| Formula | Symmetry | Case | Functional | Remark | Result |
|---|---|---|---|---|---|
| tetragonal BaY<sub>4</sub>Ag<sub>5</sub> | P4/mmm | - | r2SCAN meta-GGA | - | formation energy -0.3 eV/atom |
| orthorhombic Y<sub>3</sub>Rh<sub>2</sub>Si<sub>3</sub> | Cmcm | dilute P impurity | r2SCAN meta-GGA | it replaces Si | heat of solution at saturation 0.70 eV; change of volume -3.1 Å³ per solute atom |